crystal  symmetry  functional  unit cell volume [Å³]  number of formula units Z  volume per atom [Å³]
tetragonal KIn3S4  #97  r2SCAN+rVV10  396.0  2  24.75